Computed values

Formula  Symmetry  Method  Result
MgZnTi2O6  P-1  DFT (r2SCAN)  unit-cell volume 205.4 Å³; number of formula units Z 2
SnMoS4  Pm  HSE06+D3(BJ)  cell volume V (Z = 1) 114.9 Å³
InGaSe2S  Cc  DFT (r2SCAN)  unit cell volume 533.0 Å³; number of atoms in the cell 20; volume per atom 26.65 Å³
AlGa3N2As2  Fmm2  SevenNet-0 (machine-learned potential)  volume of the conventional unit cell (32 atoms) 541.3 Å³; volume per atom 16.92 Å³
Ir3Zn  Pm-3m  DFT (PBE)  conventional cell volume (4 atoms) 57.76 Å³
Ti2Mn  I4/mcm  DFT (r2SCAN)  cell volume V (12 atoms) 195.5 Å³
TiWN2  P4/mmm  DFT (r2SCAN)  conventional cell volume (Z = 1) 39.36 Å³
CsHgZnSe2  Cmme  MACE-MPA-0 (machine-learned potential)  cell volume 702.2 Å³; number of atoms in the cell 20
TaW2Co3P3  Amm2  DFT (PBE)  cell volume V (Z = 2) 224.5 Å³; volume per atom 12.47 Å³
BaCdSb2  I4/mmm  DFT (r2SCAN)  unit cell volume 519.5 Å³; number of atoms in the cell 16
Hf3CoSi3  C2/m  DFT (r2SCAN)  unit cell volume (Z = 4) 444.1 Å³
V3MnN  Pm-3m  DFT (r2SCAN)  volume of the conventional unit cell 60.95 Å³; number of formula units Z 1
BaIrAl2In2  Pmc21  DFT (PBEsol)  unit-cell volume 274.4 Å³; number of formula units Z 2
Si2SeO3  C2  PET-MAD-S 1.6 (machine-learned potential)  unit cell volume 211.9 Å³; number of atoms in the cell 12
Cu  Fm-3m  optB88-vdW  volume of the unit cell 47.08 Å³; number of atoms in the cell 4
CuCoScF7  P-1  r2SCAN+U  cell volume V (Z = 8) 979.2 Å³